Calculated properties

- Cs₂CeAg₂Te₄ [C2/m]: r²SCAN+rVV10 energy above the convex hull 0.0 meV per atom, cohesive energy per atom 3.53 eV atom⁻¹, calculated density 5.93 g cm⁻³, formation enthalpy with spin-orbit coupling -1.056 eV atom⁻¹
- rhombohedral Na$_2$TlInCl$_6$ [R3, rhombohedral]: r²SCAN+rVV10 energy above the convex hull 33 meV per atom, cohesive energy per atom 3.19 eV atom⁻¹, calculated density 3.59 g cm⁻³, formation enthalpy with spin-orbit coupling -1.653 eV atom⁻¹
- orthorhombic SrYAgS$_3$ [Pnma, orthorhombic]: r2SCAN energy above the convex hull 29 meV per atom, cohesive energy per atom 4.79 eV atom⁻¹, calculated density 4.55 g cm⁻³
- CaCu3Ga2Nb2O12 [Pn-3]: r²SCAN+U energy above the convex hull 39 meV per atom, calculated density 5.98 g cm⁻³
- monoclinic TlYGeSe$_3$ [P2$_1$/m, monoclinic]: r²SCAN+rVV10 energy above the convex hull 36 meV per atom, cohesive energy per atom 4.26 eV atom⁻¹, calculated density 5.80 g cm⁻³, formation enthalpy with spin-orbit coupling -1.090 eV atom⁻¹
- rhombohedral Ni$_2$GaSbO$_6$ [R3, rhombohedral]: r²SCAN+U energy above the convex hull 34 meV per atom, calculated density 6.52 g cm⁻³, formation enthalpy with spin-orbit coupling -1.620 eV atom⁻¹
- Y2GaSbO7 [Imma]: r2SCAN energy above the convex hull 2 meV per atom, cohesive energy per atom 5.87 eV atom⁻¹, calculated density 6.04 g cm⁻³, formation enthalpy with spin-orbit coupling -2.816 eV atom⁻¹
- monoclinic LiAgF$_4$ [C2/c, monoclinic]: r2SCAN energy above the convex hull 0.0 meV per atom, cohesive energy per atom 3.22 eV atom⁻¹, calculated density 4.41 g cm⁻³
- triclinic C$_{12}$H$_{14}$O$_4$S$_3$ [P$\bar{1}$, triclinic]: r²SCAN+rVV10 energy above the convex hull 204 meV per atom, cohesive energy per atom 4.66 eV atom⁻¹, calculated density 1.63 g cm⁻³
- monoclinic CsNa$_2$Be$_6$(BO$_3$)$_5$ [C2, monoclinic]: r2SCAN energy above the convex hull 7 meV per atom, cohesive energy per atom 6.13 eV atom⁻¹, calculated density 2.70 g cm⁻³
- orthorhombic Ba$_2$FeWO$_6$ [Immm, orthorhombic]: r²SCAN+U energy above the convex hull 0.0 meV per atom, calculated density 7.45 g cm⁻³
- triclinic C$_{16}$H$_{28}$CoN$_{10}$O$_{10}$ [P$\bar{1}$, triclinic]: r²SCAN+rVV10 energy above the convex hull 192 meV per atom, cohesive energy per atom 4.57 eV atom⁻¹, calculated density 1.68 g cm⁻³
- trigonal Cs$_3$HBr$_2$ [P$\bar{3}$m1, trigonal]: r²SCAN+rVV10 energy above the convex hull 44 meV per atom, cohesive energy per atom 2.70 eV atom⁻¹, calculated density 3.72 g cm⁻³
- SrCaTe2 [P63/mmc]: r²SCAN+rVV10 energy above the convex hull 62 meV per atom, cohesive energy per atom 4.21 eV atom⁻¹, calculated density 4.60 g cm⁻³, formation enthalpy with spin-orbit coupling -1.913 eV atom⁻¹
- Rb2Pt3S4 [Fmmm]: r²SCAN+rVV10 energy above the convex hull 16 meV per atom, cohesive energy per atom 4.42 eV atom⁻¹, calculated density 6.69 g cm⁻³, formation enthalpy with spin-orbit coupling -0.809 eV atom⁻¹
- rhombohedral Ba$_3$InRhO$_6$ [R$\bar{3}$c, rhombohedral]: r2SCAN energy above the convex hull 0.0 meV per atom, cohesive energy per atom 5.13 eV atom⁻¹, calculated density 6.95 g cm⁻³
- trigonal CaPbCr$_2$O$_8$ [P$\bar{3}$m1, trigonal]: r2SCAN energy above the convex hull 55 meV per atom, cohesive energy per atom 4.98 eV atom⁻¹, calculated density 4.04 g cm⁻³, formation enthalpy with spin-orbit coupling -2.061 eV atom⁻¹
- triclinic CeBN$_2$ [P$\bar{1}$, triclinic]: r2SCAN energy above the convex hull 8 meV per atom, cohesive energy per atom 6.47 eV atom⁻¹, calculated density 6.06 g cm⁻³
- rhombohedral Cd$_3$ZnCl$_8$ [R$\bar{3}$m, rhombohedral]: r²SCAN+rVV10 energy above the convex hull 13 meV per atom, cohesive energy per atom 2.76 eV atom⁻¹, calculated density 3.99 g cm⁻³
- Ag2CdGeS4 [I-42m]: r2SCAN energy above the convex hull 15 meV per atom, cohesive energy per atom 3.25 eV atom⁻¹, calculated density 4.77 g cm⁻³ [expt.: Ag2CdGeS4 (orthorhombic): density = 4.827 g/cm³ (calculated from X-ray cell)]
- rhombohedral SrEu$_2$(AsO$_4$)$_2$ [R$\bar{3}$m, rhombohedral]: r2SCAN energy above the convex hull 52 meV per atom, cohesive energy per atom 5.14 eV atom⁻¹, calculated density 6.18 g cm⁻³
- orthorhombic BaCu$_2$Ge$_3$O$_9$·H$_2$O [Cmcm, orthorhombic]: r²SCAN+U energy above the convex hull 0.0 meV per atom, calculated density 5.11 g cm⁻³
- SrCa7Mn6Cr2O23 [P1]: r²SCAN+U energy above the convex hull 55 meV per atom, calculated density 4.56 g cm⁻³
- rhombohedral CaCd$_3$Br$_8$ [R$\bar{3}$m, rhombohedral]: r²SCAN+rVV10 energy above the convex hull 9 meV per atom, cohesive energy per atom 2.86 eV atom⁻¹, calculated density 4.75 g cm⁻³
- PbCuAsS3 [Pmn21]: r2SCAN energy above the convex hull 7 meV per atom, cohesive energy per atom 3.48 eV atom⁻¹, calculated density 5.28 g cm⁻³, formation enthalpy with spin-orbit coupling -0.362 eV atom⁻¹ [expt.: density = 5.38 g/cm³ (seligmannite)]
- cubic KNa$_3$Cd$_4$F$_{12}$ [Im$\bar{3}$, cubic]: r2SCAN energy above the convex hull 28 meV per atom, cohesive energy per atom 3.60 eV atom⁻¹, calculated density 4.42 g cm⁻³
- monoclinic C$_{14}$H$_8$N$_2$O$_4$ [Pc, monoclinic]: r²SCAN+rVV10 energy above the convex hull 346 meV per atom, cohesive energy per atom 5.41 eV atom⁻¹, calculated density 1.61 g cm⁻³
- chalcopyrite copper aluminium diselenide: r2SCAN energy above the convex hull 0.0 meV per atom, cohesive energy per atom 3.89 eV atom⁻¹, calculated density 4.77 g cm⁻³ [expt.: density = 4.7 g/cm³ (chalcopyrite)]
- CuHfF6 [Fm-3m]: r2SCAN energy above the convex hull 49 meV per atom, cohesive energy per atom 5.13 eV atom⁻¹, calculated density 4.60 g cm⁻³, formation enthalpy with spin-orbit coupling -3.184 eV atom⁻¹
- Ba2LuBiO6 [Fm-3m]: r2SCAN energy above the convex hull 0.0 meV per atom, cohesive energy per atom 5.45 eV atom⁻¹, calculated density 8.07 g cm⁻³, formation enthalpy with spin-orbit coupling -2.627 eV atom⁻¹
- triclinic Li$_2$AgPuBr$_8$ [P$\bar{1}$, triclinic]: r²SCAN+U energy above the convex hull 49 meV per atom, calculated density 4.57 g cm⁻³
- tetragonal SrSnF$_4$ [P4/mmm, tetragonal]: r2SCAN energy above the convex hull 80 meV per atom, cohesive energy per atom 4.68 eV atom⁻¹, calculated density 4.79 g cm⁻³, formation enthalpy with spin-orbit coupling -3.248 eV atom⁻¹